Calculated properties

MnPdGa4 in P42/mmc / DFT (r2SCAN) / net magnetization 0.00 Bohr magnetons per atom
Bi₂GeS₅ in No. 15 / r2SCAN+rVV10 / net magnetization 0.00 Bohr magnetons per atom
NaIn₂NpBr₆ in No. 146 / r2SCAN+rVV10 / net magnetization 0.40 Bohr magnetons per atom
Na₂HfGeO₅ in No. 14 / r2SCAN+rVV10 / net magnetization 0.00 Bohr magnetons per atom